Calculations on Ge2HfZr (P21/c, #14) with r²SCAN yield a unit-cell volume of 295.4 Å³, a number of atoms in the cell of 16 and a volume per atom of 18.46 Å³. Calculations on Al3As3GaP (Pmm2, #25) with HSE yield a unit cell volume of 178.4 Å³ and a number of formula units Z of 1. With DFT-LDA, we obtain for MgPb3Se4 (P-43m, #215) a volume of the conventional unit cell of 282.1 Å³, a number of formula units Z of 1 and a volume per atom of 35.27 Å³. With r²SCAN, we obtain for TiVO4 (Pmc21) a unit cell volume (12 atoms) of 191.6 Å³. Calculations on BeBiF7Hg2 (Pc, #7) with HSE yield a volume of the conventional unit cell of 488.0 Å³ and a number of atoms in the cell of 22. With r²SCAN, we obtain for CNTa4 (C2/m, #12) a volume of the unit cell (Z = 2) of 163.1 Å³. Calculations on CdMgTe2 (Cm, #8) with PET-OMAD-S+D3(BJ) (machine-learned potential) yield a unit cell volume of 520.1 Å³, a number of formula units Z of 4 and a volume per atom of 32.51 Å³. Calculations on BaCo2GeP (I4mm, #107) with r²SCAN yield a conventional cell volume (10 atoms) of 185.9 Å³ and a volume per atom of 18.59 Å³. With GGA-PBEsol, we obtain for Ba2ZnAl (R3m) a unit cell volume (hexagonal axes) of 459.6 Å³ and a number of atoms in the cell of 12. With r²SCAN, we obtain for KOsCl6 (C2/m) a unit-cell volume of 943.4 Å³ and a number of formula units Z of 4. Calculations on GeO2 (P-3m1, #164) with GGA-PBE yield a unit cell volume of 41.01 Å³, a number of atoms in the cell of 3 and a volume per atom of 13.67 Å³. Calculations on AsF3O (P1, #1) with r2SCAN+rVV10 yield a cell volume V of 126.9 Å³ and a number of formula units Z of 2. With GGA-PBE, we obtain for CoNiAs2 (Pmma) a cell volume (8 atoms) of 113.1 Å³. With PET-MAD-S 1.6 (machine-learned potential), we obtain for SbIn3S4Te2 (Cm) a conventional cell volume of 651.1 Å³ and a number of formula units Z of 2. With r2SCAN+rVV10, we obtain for PdTe2Ti (P3m1, #156) a unit cell volume (Z = 1) of 103.7 Å³ and a volume per atom of 25.93 Å³. With r²SCAN, we obtain for BiNa2O6Sb (R3, #146) a unit-cell volume (hexagonal axes, 30 atoms) of 408.9 Å³. Calculations on AsIn6P4Sb (Cm, #8) with GFN1-xTB (tight binding) yield a cell volume (Z = 2) of 669.3 Å³. With r2SCAN+U, we obtain for B2MgO4 (I-4, #82) a unit-cell volume of 115.6 Å³ and a number of atoms in the cell of 14. Calculations on Ag2NiSn (Fm-3m, #225) with MACE-MPA-0 (machine-learned potential) yield a unit cell volume (Z = 4) of 275.6 Å³. Calculations on Ba4ZrRu3O12 (R-3m) with r²SCAN yield a volume of the unit cell (hexagonal axes) of 844.2 Å³ and a number of atoms in the cell of 60. Calculations on CrCuS2 (R3m, #160) with GGA-PBEsol yield a unit cell volume (hexagonal axes) of 212.5 Å³ and a number of atoms in the cell of 12. With r²SCAN, we obtain for CeHgO3Rb (P-62m, #189) a unit cell volume of 231.5 Å³ and a number of formula units Z of 2. Calculations on AuCuIn2 (P-6m2, #187) with r²SCAN yield a unit-cell volume (4 atoms) of 78.35 Å³. With r2SCAN+D3(BJ)-ATM, we obtain for AlO4V (F-43m, #216) a cell volume of 500.9 Å³ and a number of formula units Z of 4. Calculations on CdN3O6Tl (R3, #146) with GGA-PBEsol yield a unit cell volume (hexagonal axes, Z = 3) of 458.7 Å³ and a volume per atom of 13.90 Å³. With PET-OMAD-S (machine-learned potential), we obtain for Cd4Se5Zn (I-4, #82) a conventional cell volume of 537.3 Å³ and a number of formula units Z of 2. With GGA-PBEsol, we obtain for BaGaMg (P4/nmm, #129) a conventional cell volume of 176.0 Å³ and a number of atoms in the cell of 6. Calculations on O8Ti3Zr (C222, #21) with GGA-PBE yield a unit-cell volume of 298.1 Å³, a number of atoms in the cell of 24 and a volume per atom of 12.42 Å³. With rVV10, we obtain for MoS4W (P-6m2, #187) a volume of the conventional unit cell of 111.4 Å³ and a number of formula units Z of 1. Calculations on WRu8 (I4/mmm) with HSE yield a unit cell volume of 244.0 Å³ and a number of atoms in the cell of 18. With r²SCAN, we obtain for Br2ILa (P21/m, #11) a cell volume of 274.8 Å³, a number of atoms in the cell of 8 and a volume per atom of 34.35 Å³. Calculations on Rh2ScTe2Y (P-4m2, #115) with DFT-LDA yield a unit-cell volume (6 atoms) of 124.2 Å³.